Calculations on ordered Mg0.25Cd0.75Se (P-4m2) with HSE12 yield a theoretical E_g^dir of 2.228 eV.
With HISS, we obtain for the (11-20) surface of potassium thallium oxide (KTlO2) (R-3m) (3.4 Å thick film) a theoretical E_g^dir of 3.825 eV.
With GGA-PBEsol, we obtain for ordered Mg0.5Zn0.5Te (Pmc2_1) (+2.4% biaxial (100) strain at constant perpendicular cell length) a theoretical E_g^dir of 1.364 eV.
Calculations on Zn2AlNS2 (Cmc2_1) with TPSSh yield a theoretical E_g^dir of 3.272 eV.
With HSE, we obtain for the Hf-Ru-Ir-Al compound HfRuIrAl (F-43m) a theoretical E_g^dir of 0.689 eV and a direction-averaged hole mass m_h (harmonic mean) of 0.133 m_e.
Calculations on lanthanum bismuth aluminum oxide (LaBiAl2O6) (P-3m1) with QSGW yield a theoretical E_g^dir of 4.869 eV and an optical transition energy (median) of 10.36 eV.
With HSE, we obtain for SrCuLaSe3 (P21/m) a theoretical E_g^dir of 1.522 eV.
With HSEsol, we obtain for the (0 1 0) surface of Cd3HgS3Se (Cm) (8.4 Å thick film) a theoretical E_g^dir of 2.304 eV.
Calculations on AlInO2Cl2 (Pmm2) with HSE06+D3 yield a theoretical E_g^dir of 5.165 eV.
Calculations on MgCd5Te6 (C222) (+1.5% shear strain between [010] and [001]) with GGA-PBEsol yield a theoretical E_g^dir of 0.884 eV.
In the lab, unstrained ZnTe (zincblende, F-43m) shows a band gap of 2.28 eV (300 K). With LDA (VWN), we obtain for sphalerite ZnTe (-1.5% biaxial (001) strain at constant perpendicular cell length) a theoretical E_g^dir of 1.112 eV.
With LDA, we obtain for Si2CN4 (Aea2) (+2.25% shear, axes [001] and [100]) a theoretical E_g^dir of 4.264 eV.
Calculations on HRhS2 (Pmn21) with HSE06+D3(BJ) yield a theoretical E_g^dir of 1.649 eV.
Calculations on ScYAl2N4 (Cmmm) (at 6 GPa) with HSE yield a theoretical E_g^dir of 1.846 eV.
Calculations on Cs2I3BrF2 (I4mm) with HSE yield a theoretical E_g^dir of 2.526 eV.
Calculations on BaLaS2Cl (P4/nmm) with PBEsol+D3(BJ) (remark: doubtful: the gap is so narrow that the bands may be crossed or inverted) yield a theoretical E_g^dir of 0.302 eV.
In the lab, In2S3 (β, I41/amd) shows a smallest direct gap of 2.0 eV (300 K, optical). With HSE12+SOC, we obtain for indium sulfide (In2S3) (R-3) a theoretical E_g^dir of 1.834 eV.
With HSE, we obtain for ordered Mg0.2Cd0.8Se (R3m) a theoretical E_g^dir of 1.757 eV.
With HSEsol, we obtain for SbNO (I2_12_12_1) a theoretical E_g^dir of 2.882 eV.
Calculations on ordered ZnS0.5Te0.5 (P-4m2) (ε_[001] = +1.6%, uniaxial) with HSE yield a theoretical E_g^dir of 1.886 eV.
Calculations on magnesium lead zinc telluride (Mg2PbZn2Te5) (R3m) with HSE yield a theoretical E_g^dir of 2.022 eV.
Calculations on CsBrI2 (R-3m) with GW (G₀W₀@r²SCAN) yield a theoretical E_g^dir of 3.712 eV.
With HISS+SOC, we obtain for the (0 1 0) surface of strontium cerium oxide (Sr2CeO4) (Pbam) (5.1 Å thick film) a theoretical E_g^dir of 4.609 eV.
With RS-DDH, we obtain for rubidium barium phosphide (RbBaP) (F-43m) (keeping the KBaP lattice) a theoretical E_g^dir of 2.036 eV and an optical transition energy (median) of 4.542 eV.